- monoclinic Li3GaH6 (P2_1/c): DFT (r2SCAN) effective mass of holes at 11° to the c-axis 1.2 m0, hole effective mass along b 2.6 m0, hole effective mass mh* at 11° from the (100) normal 4.5 m0
- K3PmSm2Se6 (C2/m): r2SCAN+rVV10 hole effective mass along b 0.52 m0, hole effective mass along a 0.53 m0, mh* (⊥ ab plane) 2.7 m0